First-principles data

## triclinic LaVON$_{2}$ in P1, no. 1
r²SCAN results
average Bader charge of La: 2.06 e
average Bader charge of V: 2.04 e
average Bader charge of O: -1.28 e
average Bader charge of N: -1.41 e

## triclinic ZnNiP$_{2}$O$_{7}$ in P$\bar{1}$, no. 2
r²SCAN+U results
average Bader charge of Zn: 1.45 e
average Bader charge of Ni: 1.44 e
average Bader charge of P: 3.88 e
average Bader charge of O: -1.52 e

## orthorhombic PuAlB$_{4}$ in Pbam, no. 55
r²SCAN results
average Bader charge of Pu: 1.37 e
average Bader charge of Al: 2.17 e
average Bader charge of B: -0.88 e

## tetragonal La$_{2}$Pd$_{3}$AgGe$_{4}$ in P$\bar{4}$m2, no. 115
r²SCAN results
average Bader charge of La: 1.60 e
average Bader charge of Pd: -0.77 e
average Bader charge of Ag: -0.32 e
average Bader charge of Ge: -0.14 e

## tetragonal Zn$_{4}$MnTe$_{4}$Se in I$\bar{4}$, no. 82
r²SCAN+rVV10 results
average Bader charge of Zn: 0.66 e
average Bader charge of Mn: 0.96 e
average Bader charge of Te: -0.69 e
average Bader charge of Se: -0.82 e

## monoclinic RbSnS$_{4}$ in P2$_{1}$/c, no. 14
r²SCAN+rVV10 results
average Bader charge of Rb: 0.85 e
average Bader charge of Sn: 1.64 e
average Bader charge of S: -0.62 e

## orthorhombic YSc$_{2}$Ag in Pnma, no. 62
r²SCAN results
average Bader charge of Y: 1.19 e
average Bader charge of Sc: 0.63 e
average Bader charge of Ag: -2.44 e

## orthorhombic Zr$_{2}$TiCo$_{3}$ in Imma, no. 74
r²SCAN results
average Bader charge of Zr: 1.35 e
average Bader charge of Ti: 1.31 e
average Bader charge of Co: -1.33 e

## monoclinic K$_{6}$I$_{5}$Br in C2/m, no. 12
r²SCAN+rVV10 results
average Bader charge of K: 0.83 e
average Bader charge of I: -0.82 e
average Bader charge of Br: -0.85 e

## monoclinic K$_{6}$Br$_{5}$F in C2/m, no. 12
r²SCAN+rVV10 results
average Bader charge of K: 0.84 e
average Bader charge of Br: -0.83 e
average Bader charge of F: -0.89 e

## CuSb in P63/mmc
r²SCAN results
average Bader charge of Cu: -0.04 e
average Bader charge of Sb: 0.04 e

## monoclinic Y$_{2}$NiGe$_{2}$ in C2/m, no. 12
r²SCAN results
average Bader charge of Y: 1.59 e
average Bader charge of Ni: -0.68 e
average Bader charge of Ge: -1.25 e

## monoclinic Y$_{6}$GaTe$_{3}$S$_{2}$ in C2/m, no. 12
r²SCAN+rVV10 results
average Bader charge of Y: 1.68 e
average Bader charge of Ga: -2.30 e
average Bader charge of Te: -1.45 e
average Bader charge of S: -1.70 e

## monoclinic V$_{2}$OF$_{7}$ in Pc, no. 7
r²SCAN+U+rVV10 results
average Bader charge of V: 2.47 e
average Bader charge of O: -0.80 e
average Bader charge of F: -0.59 e

## orthorhombic NbNi$_{2}$Ir in Cmcm, no. 63
r²SCAN results
average Bader charge of Nb: 1.46 e
average Bader charge of Ni: -0.21 e
average Bader charge of Ir: -1.05 e

## monoclinic Ta$_{3}$Mo$_{8}$ in C2/m, no. 12
r²SCAN results
average Bader charge of Ta: 0.61 e
average Bader charge of Mo: -0.23 e

## HfTi3C2Sb2 in P3m1
r²SCAN results
average Bader charge of Hf: 1.65 e
average Bader charge of Ti: 1.51 e
average Bader charge of C: -2.14 e
average Bader charge of Sb: -0.96 e

## monoclinic Y$_{2}$Sc$_{2}$C$_{3}$ in C2/m, no. 12
r²SCAN results
average Bader charge of Y: 1.81 e
average Bader charge of Sc: 1.66 e
average Bader charge of C: -2.31 e

## orthorhombic LaSnS$_{3}$ in Pnma, no. 62
r²SCAN results
average Bader charge of La: 1.93 e
average Bader charge of Sn: 1.33 e
average Bader charge of S: -1.09 e

## trigonal RuRh$_{7}$Pt$_{4}$ in P$\bar{3}$m1, no. 164
r²SCAN results
average Bader charge of Ru: 0.17 e
average Bader charge of Rh: 0.07 e
average Bader charge of Pt: -0.16 e

## cubic Fr$_{2}$YbAgBr$_{6}$ in Fm$\bar{3}$m, no. 225
r²SCAN+rVV10 results
average Bader charge of Fr: 0.87 e
average Bader charge of Ag: 0.60 e
average Bader charge of Yb: 1.88 e
average Bader charge of Br: -0.70 e

## tetragonal ZrNbAg$_{2}$Ge$_{4}$ in P4mm, no. 99
r²SCAN results
average Bader charge of Zr: 1.49 e
average Bader charge of Nb: 1.07 e
average Bader charge of Ag: -0.17 e
average Bader charge of Ge: -0.56 e

## tetragonal Ni$_{9}$AlSn$_{2}$ in P4/mmm, no. 123
r²SCAN results
average Bader charge of Ni: -0.35 e
average Bader charge of Al: 2.00 e
average Bader charge of Sn: 0.58 e

## monoclinic Ba$_{2}$PdCu$_{2}$ in C2/m, no. 12
r²SCAN results
average Bader charge of Ba: 1.15 e
average Bader charge of Pd: -1.04 e
average Bader charge of Cu: -0.63 e

## rhombohedral Sc$_{3}$TiNi$_{8}$ in R3m, no. 160
r²SCAN results
average Bader charge of Sc: 1.50 e
average Bader charge of Ti: 1.32 e
average Bader charge of Ni: -0.73 e

## monoclinic KSbS$_{2}$ in P2/c, no. 13
r²SCAN+rVV10 results
average Bader charge of K: 0.82 e
average Bader charge of Sb: 1.19 e
average Bader charge of S: -1.01 e

## trigonal TlAlIrO$_{6}$ in P$\bar{3}$1c, no. 163
r²SCAN results
average Bader charge of Tl: 1.74 e
average Bader charge of Al: 2.59 e
average Bader charge of Ir: 2.29 e
average Bader charge of O: -1.10 e

## tetragonal LaRu$_{4}$Ge$_{6}$ in I$\bar{4}$2m, no. 121
r²SCAN results
average Bader charge of La: 1.56 e
average Bader charge of Ru: -0.53 e
average Bader charge of Ge: 0.10 e

## orthorhombic YRu$_{2}$Ge$_{3}$ in Cmcm, no. 63
r²SCAN results
average Bader charge of Y: 1.72 e
average Bader charge of Ru: -0.53 e
average Bader charge of Ge: -0.22 e

## orthorhombic UO$_{2}$(H$_{3}$PO$_{2}$)(H$_{2}$PO$_{2}$)$_{2}$ in P2$_{1}$2$_{1}$2$_{1}$, no. 19
r²SCAN results
average Bader charge of U: 3.14 e
average Bader charge of H: -0.37 e
average Bader charge of P: 3.43 e
average Bader charge of O: -1.35 e

## orthorhombic La$_{2}$Zn$_{3}$Ga in Fmmm, no. 69
r²SCAN results
average Bader charge of La: 1.42 e
average Bader charge of Zn: -0.62 e
average Bader charge of Ga: -0.98 e

## triclinic C$_{18}$H$_{16}$BrS$_{8}$ in P$\bar{1}$, no. 2
r²SCAN+rVV10 results
average Bader charge of C: -0.15 e
average Bader charge of H: 0.07 e
average Bader charge of S: 0.29 e
average Bader charge of Br: -0.76 e